HSE06 gives a neutral Ta vacancy in LiTaIrAl [F-43m] (32-atom cell, from the pure elements) (remark: doubtful: it includes the strain energy of another functional's geometry) a formation enthalpy of 3.7 eV. r2SCAN+rVV10 predicts that a neutral H vacancy in cubic LiCa2TcH6 [Fm-3m] (40-atom cell, from the pure elements) has a formation enthalpy of 1.8 eV. PBEsol predicts that a neutral Cu vacancy (site 1 of 5) in Cu14ZnIn [P4/mmm] (32-atom cell, from the pure elements) has a formation enthalpy of 1.2 eV. LDA predicts that a neutral Cd vacancy (next to 4 Se) in tetragonal ordered CdSe0.8Te0.2 [I-4] (30-atom cell, from the pure elements) (remark: doubtful: it includes the strain energy of another functional's geometry) has a formation enthalpy of 3.4 eV. PBEsol predicts that a neutral Mg-on-Cd antisite in orthorhombic ordered Mg0.5Cd0.5Te [Pmn21] (32-atom cell, from the pure elements) has a formation enthalpy of -0.9 eV. PBEsol gives neutral O at an interstitial site in orthorhombic TiSi [Cmcm] (24-atom cell, Ti-rich) a formation enthalpy of -1.6 eV. r2SCAN gives a neutral N vacancy in Li3SrMnN3 [R-3] (N-rich) a formation enthalpy of 2.7 eV. r2SCAN gives a neutral Sc vacancy in tetragonal SrScPt2In [I-4m2] (25-atom cell, from the pure elements) a formation enthalpy of 2.1 eV. r2SCAN+D3(BJ) predicts that a neutral Se vacancy (site 2 of 6) in a sheet of SnPt3S2Se6 (36-atom cell, from the pure elements) has a formation enthalpy of 2.1 eV. r2SCAN+rVV10 gives a neutral Cd-on-S antisite in tetragonal ordered Mg0.5Cd0.5S [P-4m2] (32-atom cell, from the pure elements) (remark: doubtful: it includes the strain energy of another functional's geometry) a formation enthalpy of 5.7 eV. r2SCAN predicts that a neutral O vacancy in alpha-AgGaO2 (O-rich) has a formation enthalpy of 4.1 eV. PBEsol predicts that a neutral Cd-on-P antisite (next to 1 Ag, 3 Cd and 3 La) in LaAgCdP2 [P3m1] (30-atom cell, from the pure elements) has a formation enthalpy of 2.8 eV.